First-principles data

Calculations on Ce on Zn's site in Zn3WN4 (Pmn21) (site 2a at 0 0.17 0) with r2SCAN with HSE06 band edges yield a full width at half maximum of the emission band at 300 K for electron capture at charge +2 of 0.39 eV.

Calculations on Sr3AlHO4 (I4/mcm) with r2SCAN meta-GGA yield a me* of 0.90 m_e.